Formula & Symmetry & System & Method & Result \\
\hline
monoclinic TiBr$_2$ & C2/m & 2D sheet, 3 layers & CHGNet 0.3.0+D3(BJ) (machine-learned potential) & cleavage energy 0.38 J/m² \\
MgTa2Ir3Sb3 & Cc & - & r2SCAN & mean Bader basin volume (Mg) 5.8 Å³; mean Bader basin volume (Ta) 14.9 Å³; mean Bader basin volume (Ir) 24.9 Å³; mean Bader basin volume (Sb) 23.2 Å³ \\